Computed values

With GGA-PBEsol, we obtain for SnTi₃ [Pm3̄m] (-2.4% (110) biaxial strain) (remark: doubtful) a mean Fermi velocity of 1.955 10⁵ m/s. With r²SCAN, we obtain for CaO₈Ti₂W [C2/m] a hole Frohlich coupling of 3.84, a hole polaron binding of 288 meV, a hole polaron mass of 5.2 m_e and a mean longitudinal polar phonon of 71 meV. As measured, TlNdTe2 (R-3m) has a density of 6.9 g/cm³ (α-NaFeO2 type, X-ray density). Calculations on TlNdTe2 [R-3m] with r2SCAN+rVV10 (remark: 4f levels left out) yield an energy above hull of 0.0 meV/atom, a density of 6.99 g/cm³ and a formation energy with spin-orbit coupling of -1.217 eV/atom. With r2SCAN+rVV10 with HSE06 band edges, we obtain for Zr substituting for Y in Se₃Y₂ [Fddd] (at (0.12, 0.12, 0.04), Wyckoff 16g, synthesis conditions most conducive to this defect) (remark: further charges may be stable) a formation energy with Fermi level at valence band top (charge +1) of -1.34 eV and a formation energy with Fermi level at valence band top (charge -1) of 2.75 eV. With r²SCAN, we obtain for AlCa₂MnS₅ [Cmc2₁] a field gradient Vzz (Mn) of -3.51 ×10²¹ V/m², a field gradient's asymmetry (Mn) of 0.77, a quadrupole coupling size (Mn) of 28.0 MHz, a highest NQR line (Mn) of 7.70 MHz, a field gradient Vzz (Al) of -1.44 ×10²¹ V/m² and a field gradient's asymmetry (Al) of 0.81. Calculations on Th(C₂O₄)₂·2H₂O [C2/c] with r2SCAN+rVV10 yield an electrons per atom (filled shells, C 2p) of 1.9, a band centre from the valence band top (filled shells, C 2p) of -6.34 eV, an electrons per atom (filled shells, O 2p) of 4.7 and a band centre from the valence band top (filled shells, O 2p) of -3.30 eV. Calculations on Cl₂CsO₃SeTm [P2₁/c] with r²SCAN yield a bulk modulus of 27 GPa. Calculations on a (1 1 0)-oriented surface of N₉Sc₂Ti₆W [P1] with r²SCAN yield a surface energy of 1.44 J/m2. Calculations on O₆Pt₂V [C2/m] with r2SCAN+U (remark: the magnetic order is undecided) yield a largest atomic moment of 0.89 μB, a magnetisation of 0.02 T and a lead of parallel spins over the best other order of -2 meV per magnetic atom. With r2SCAN+rVV10, we obtain for Ge₂P₆Sr₅ [Pbam] a mean Bader basin volume (Sr) of 19.1 Å³, a mean Bader basin volume (Ge) of 17.9 Å³ and a mean Bader basin volume (P) of 32.9 Å³. With r2SCAN+rVV10, we obtain for a (0 0 1)-oriented surface of Sb₃Te₆Y [P2₁/m] a surface energy of 0.29 J/m2. With r2SCAN+U, we obtain for Ba₂Cu₃NdO₆ [P4/mmm] an energy of formation of -2.15 eV/atom. With r²SCAN, we obtain for ordered Cd₀.₂₅Zn₀.₇₅MnS₂ [Cmm2] a calculated band gap of 2.42 eV. Calculations on FMnO₄Tc [C2/m] with r2SCAN+U yield a nearest neighbours (Tc–O) of 1.71 Å and a nearest neighbours (Mn–F) of 2.02 Å. With HSE, we obtain for O₄ReZr [I4₁md] a calculated least direct gap of 1.83 eV. Calculations on Mg vacancy in MgGe2O5 [P-1] with r2SCAN with HSE06 band edges yield a transition level above valence band (-1/-2) of 2.07 eV and a transition level below conduction band (-1/-2) of 2.59 eV.